Computed values

Calculations on AuSiAs in C2, No. 5 with DFT (r2SCAN) yield a wavenumber of the most intense Raman band of 193 cm^-1, a Raman peak area percent (strongest line) of 18, a Raman efficiency dS/dΩ of the most intense line of 8700 ×10⁻⁹ per cm per sr, a sum of the scattering efficiencies of all Raman lines of 47000 ×10⁻⁹ per cm per sr and an isotropic average of the electronic dielectric tensor of 19.13.

Calculations on Li$_4$Al$_3$Ge$_3$O$_{12}$I sodalite with DFT (r2SCAN) yield a wavenumber of the most intense Raman band of 521 cm^-1, a Raman peak area percent (strongest line) of 53, a Raman efficiency dS/dΩ of the most intense line of 81 ×10⁻⁹ per cm per sr, a sum of the scattering efficiencies of all Raman lines of 150 ×10⁻⁹ per cm per sr and an isotropic average of the electronic dielectric tensor of 2.66.

With r2SCAN+rVV10 and r2SCAN, we obtain for MgGaAlTe$_3$Se in P1, No. 1 a wavenumber of the most intense Raman band of 102 cm^-1, a Raman peak area percent (strongest line) of 31, a Raman efficiency dS/dΩ of the most intense line of 2600 ×10⁻⁹ per cm per sr, a sum of the scattering efficiencies of all Raman lines of 8500 ×10⁻⁹ per cm per sr and an isotropic average of the electronic dielectric tensor of 6.72.

Calculations on BaSc$_2$O(BO$_3$)$_2$ in R32, No. 155 with DFT (r2SCAN) yield a wavenumber of the most intense Raman band of 295 cm^-1, a Raman peak area percent (strongest line) of 16, a Raman efficiency dS/dΩ of the most intense line of 25 ×10⁻⁹ per cm per sr, a sum of the scattering efficiencies of all Raman lines of 160 ×10⁻⁹ per cm per sr and an isotropic average of the electronic dielectric tensor of 2.64.

Calculations on SrTi$_2$O$_5$ in C2, No. 5 with DFT (r2SCAN) yield a wavenumber of the most intense Raman band of 554 cm^-1, a Raman peak area percent (strongest line) of 8, a Raman efficiency dS/dΩ of the most intense line of 370 ×10⁻⁹ per cm per sr, a sum of the scattering efficiencies of all Raman lines of 4400 ×10⁻⁹ per cm per sr and an isotropic average of the electronic dielectric tensor of 4.78.

With DFT (r2SCAN), we obtain for double perovskite La$_2$ZnPtO$_6$ a wavenumber of the most intense Raman band of 638 cm^-1, a Raman peak area percent (strongest line) of 38, a Raman efficiency dS/dΩ of the most intense line of 1800 ×10⁻⁹ per cm per sr, a sum of the scattering efficiencies of all Raman lines of 4900 ×10⁻⁹ per cm per sr and an isotropic average of the electronic dielectric tensor of 5.76.

Calculations on Sr$_3$Sc$_4$O$_9$ in R3, No. 146 with DFT (r2SCAN) yield a wavenumber of the most intense Raman band of 396 cm^-1, a Raman peak area percent (strongest line) of 10, a Raman efficiency dS/dΩ of the most intense line of 23 ×10⁻⁹ per cm per sr, a sum of the scattering efficiencies of all Raman lines of 220 ×10⁻⁹ per cm per sr and an isotropic average of the electronic dielectric tensor of 4.01.

Calculations on Ba$_2$YAuO$_6$ in Fm$\bar{3}$m, No. 225 with DFT (r2SCAN) yield a wavenumber of the most intense Raman band of 659 cm^-1, a Raman peak area percent (strongest line) of 56, a Raman efficiency dS/dΩ of the most intense line of 3800 ×10⁻⁹ per cm per sr, a sum of the scattering efficiencies of all Raman lines of 6800 ×10⁻⁹ per cm per sr and an isotropic average of the electronic dielectric tensor of 5.24.

With DFT (r2SCAN), we obtain for CdBeS2 in I-42d a wavenumber of the most intense Raman band of 301 cm^-1, a Raman peak area percent (strongest line) of 50, a Raman efficiency dS/dΩ of the most intense line of 440 ×10⁻⁹ per cm per sr, a sum of the scattering efficiencies of all Raman lines of 880 ×10⁻⁹ per cm per sr and an isotropic average of the electronic dielectric tensor of 5.37.

Calculations on TiRhAs in F$\bar{4}$3m, No. 216 with DFT (r2SCAN) yield a wavenumber of the most intense Raman band of 254 cm^-1, a Raman peak area percent (strongest line) of 96, a Raman efficiency dS/dΩ of the most intense line of 7500 ×10⁻⁹ per cm per sr, a sum of the scattering efficiencies of all Raman lines of 7900 ×10⁻⁹ per cm per sr and an isotropic average of the electronic dielectric tensor of 16.96.

Calculations on AlAs3O9 in Cc with DFT (r2SCAN) yield a wavenumber of the most intense Raman band of 376 cm^-1, a Raman peak area percent (strongest line) of 16, a Raman efficiency dS/dΩ of the most intense line of 100 ×10⁻⁹ per cm per sr, a sum of the scattering efficiencies of all Raman lines of 640 ×10⁻⁹ per cm per sr and an isotropic average of the electronic dielectric tensor of 2.97.

Calculations on Sr2P6O17 in P21 with DFT (r2SCAN) yield a wavenumber of the most intense Raman band of 630 cm^-1, a Raman peak area percent (strongest line) of 14, a Raman efficiency dS/dΩ of the most intense line of 26 ×10⁻⁹ per cm per sr, a sum of the scattering efficiencies of all Raman lines of 190 ×10⁻⁹ per cm per sr and an isotropic average of the electronic dielectric tensor of 2.51.